Calculated properties

IrO2(110) (P42/mnm)/PtO2(110) (Pnnm) interface
functional: r2SCAN+rVV10
shortest distance across: 1.97 Å
interface dipole: -0.96 eV

YMg(100) (Pm-3m)/SrMnO3(100) (Pm-3m) interface
functional: r2SCAN+rVV10
shortest distance across: 2.23 Å
interface dipole: -2.93 eV

NbP(103) (I41md)/RbSmS2(10-14) (R-3m) interface
functional: r2SCAN+rVV10
shortest distance across: 2.20 Å
interface dipole: 1.55 eV

CuS2(100) (Pa-3)/SrBi2Ta2O9(100) (Cmc21) interface
functional: r2SCAN+rVV10
shortest distance across: 2.19 Å

HoTl(110) (Pm-3m)/SnO2(100) (P42/mnm) interface
functional: r2SCAN+rVV10
shortest distance across: 2.03 Å
interface dipole: -1.94 eV

FeNi3(110) (Pm-3m)/AlN(11-20) (P63mc) interface
functional: r2SCAN+rVV10
shortest distance across: 1.97 Å
interface dipole: 0.04 eV

NbP(001) (I41md)/TiAlN2(001) (P4/mmm) [rock salt (100)] interface
functional: r2SCAN+rVV10
shortest distance across: 2.52 Å
contact potential: 2.73 eV

SiO2(100) (P41212)/Ca3BiN(110) (Pm-3m) interface
functional: r2SCAN+rVV10
shortest distance across: 1.67 Å

ZrH2(101) (I4/mmm)/KMgF3(100) (Pm-3m) interface
functional: r2SCAN+rVV10
shortest distance across: 2.10 Å
interface dipole: 1.17 eV

Al(111) (Fm-3m)/ZnPdF6(01-12) (R-3) interface
functional: r2SCAN+rVV10
shortest distance across: 1.66 Å
interface dipole: -3.91 eV

Au(100) (Fm-3m)/RuSi(100) (P213) interface
functional: r2SCAN+rVV10
shortest distance across: 2.40 Å
interface dipole: 0.459 eV

Al(111) (Fm-3m)/NiTiO3(0001) (R-3) interface
functional: r2SCAN+rVV10
shortest distance across: 1.80 Å
interface dipole: 0.86 eV

Mo2N(100) (I41/amd)/K2Se(110) (Fm-3m) interface
functional: r2SCAN+rVV10
shortest distance across: 2.57 Å
interface dipole: 2.43 eV

TaN(10-10) (P-62m)/Ba5Nb4O15(0001) (P-3m1) interface
functional: r2SCAN+rVV10
shortest distance across: 1.98 Å

TmAu(100) (Pm-3m)/NiCl2(0001) (R-3m) interface
functional: r2SCAN+rVV10
shortest distance across: 2.61 Å
interface dipole: -1.40 eV

Ni3B(011) (Pnma)/Ba3SiO5(112) (I4/mcm) interface
functional: r2SCAN+rVV10
shortest distance across: 1.86 Å
interface dipole: 2.92 eV